First-principles data

Formula; Symmetry; Method; Centre wavenumber of the strongest Raman band [cm⁻¹]; % of total integrated Raman intensity in the dominant peak; Scattering efficiency per unit path length and solid angle of the strongest Raman peak [×10⁻⁹ per cm per sr]; Raman scattering efficiency dS/dΩ summed over all modes [×10⁻⁹ per cm per sr]; Average electronic contribution to the dielectric constant
tetragonal Y₂O₂(SeO₄); I4₁/acd; r2SCAN meta-GGA; 809; 50; 650; 1300; 3.74